First-principles data

## In₄N₂PAs (Pm)
PET-OMAD-S (machine-learned potential) results
unit cell volume (8 atoms): 166.0 Å³
volume per atom: 20.75 Å³

## BaCa3(CO3)4 (R32)
r2SCAN results
unit cell volume (hexagonal axes): 808.8 Å³
number of formula units Z: 3